compound  method  remark  result
rhombohedral KHoS2(0001)/trigonal MgAl2C2(0001) heterojunction  r²SCAN+rVV10 with HSE06 band edges  4f levels left out  barrier height for holes going from KHoS2 to MgAl2C2 1.87 eV; barrier height for electrons going from MgAl2C2 to KHoS2 2.52 eV
R32 Ga7Te10(01-12) on F-43m BeS(110)  r²SCAN+rVV10 with HSE06 band edges  -  barrier height for holes going from Ga7Te10 to BeS 1.88 eV; barrier height for electrons going from BeS to Ga7Te10 -0.71 eV
Fm-3m MgO(100) on R-3m Sr2NI(0001)  r²SCAN+rVV10 with HSE06 band edges  -  barrier height for holes going from MgO to Sr2NI -0.0587 eV; barrier height for electrons going from Sr2NI to MgO 3.83 eV
P42/mnm NiF2(100) on Fm-3m GeTe(100)  r²SCAN+rVV10 with HSE06 band edges  -  barrier height for holes going from NiF2 to GeTe -4.36 eV; barrier height for electrons going from GeTe to NiF2 1.35 eV
tetragonal Ca2ZnN2(001)/cubic YN(100) heterojunction  r²SCAN+rVV10 with HSE06 band edges  -  barrier height for holes going from Ca2ZnN2 to YN -0.0311 eV; barrier height for electrons going from YN to Ca2ZnN2 0.503 eV
hexagonal BeO(10-10)/tetragonal TlInSe2(211) heterojunction, fit 2  r²SCAN+rVV10 with HSE06 band edges  -  barrier height for holes going from BeO to TlInSe2 -3.74 eV; barrier height for electrons going from TlInSe2 to BeO 4.91 eV
cubic InP(110)/tetragonal LaSF(001) heterojunction  r²SCAN+rVV10 with HSE06 band edges  -  barrier height for holes going from InP to LaSF 1.69 eV; barrier height for electrons going from LaSF to InP 0.720 eV
monoclinic Al2O3(100)/orthorhombic PbZrO3(001) heterojunction  r²SCAN+rVV10 with HSE06 band edges  -  barrier height for holes going from Al2O3 to PbZrO3 -0.82 eV; barrier height for electrons going from PbZrO3 to Al2O3 2.29 eV